When SrNiF₆ (R3̄m) is calculated with r2SCAN meta-GGA, the ρ_calc is 4.48 g cm⁻³ and the E_coh is 4.21 eV atom⁻¹.
When L21 LaAg₂In is calculated with r2SCAN meta-GGA, the ρ_calc is 8.35 g cm⁻³, the E_compound − E_competing phases is 15 meV/atom, the E_coh is 3.42 eV atom⁻¹ and the DOS at EF is 0.36 per eV per atom.
When Hg₃UO₆ (R3̄) is calculated with r²SCAN+rVV10, the G is 17 GPa and the elastic modulus is 47 GPa.
We ran DFT (PBE) on CaLa₅ (C2/m) and found that its shortest interatomic distance d_min is 3.653 Å.
We ran AM05 on the neutral Reᵢ defect in Re₃MoO₁₂ (P4/mmm) (calculated in a cell of 32 atoms) (remark: doubtful) and found that its electronic DOS in a window of about ±0.4 eV centered on the Fermi energy is 0.240 states/eV per atom.
When Cu₂Cr₂O₇Cl₂ (C2/m) is calculated with r2SCAN meta-GGA, the calculated min. direct gap is 1.16 eV.
We ran PBE+D3(BJ) on a 2D sheet of AsSbI₆ (R3) (number of layers: 1) and found that its cleavage energy Ecl is 0.22 J/m^2.
When NaBePO₄ (sodium beryllium phosphate) (Cm) is calculated with HSE06 hybrid DFT, the E_f is -2.55 eV atom⁻¹.